{"formula": "β1-Ni3Si", "case": "element: Ni", "xc": "r2SCAN, harmonic", "ratio of the lowest phonon gap's upper edge to its lower (1 if there is no gap) by r2SCAN": 1, "zero-point energy by r2SCAN [meV per atom]": 43.4, "vibrational entropy at 298 K by r2SCAN [J/(mol K)]": 100.0, "mean frequency of Ni's vibrations by r2SCAN [cm⁻¹]": 219, "mean force constant of Ni by r2SCAN [N/m]": 185, "root-mean-square displacement of Ni along one axis at 0 K by r2SCAN [Å]": 0.0392}
{"formula": "Si3P4", "sg": "No. 121", "xc": "r2SCAN, harmonic", "ratio of the lowest phonon gap's upper edge to its lower (1 if there is no gap) by r2SCAN": 1.05, "zero-point energy by r2SCAN [meV per atom]": 59.0, "vibrational entropy at 298 K by r2SCAN [J/(mol K)]": 140.7}
{"formula": "CaPd4Ge2", "sg": "P42/mnm", "case": "element: Pd", "xc": "r2SCAN, harmonic", "ratio of the lowest phonon gap's upper edge to its lower (1 if there is no gap) by r2SCAN": 1, "zero-point energy by r2SCAN [meV per atom]": 27.0, "vibrational entropy at 298 K by r2SCAN [J/(mol K)]": 255.5, "mean frequency of Pd's vibrations by r2SCAN [cm⁻¹]": 127, "mean force constant of Pd by r2SCAN [N/m]": 116, "root-mean-square displacement of Pd along one axis at 0 K by r2SCAN [Å]": 0.0384}
{"formula": "cristobalite-type BAsO4", "xc": "r2SCAN+rVV10, harmonic", "ratio of the lowest phonon gap's upper edge to its lower (1 if there is no gap) by r2SCAN": 1.25, "zero-point energy by r2SCAN [meV per atom]": 104.5, "vibrational entropy at 298 K by r2SCAN [J/(mol K)]": 76.8}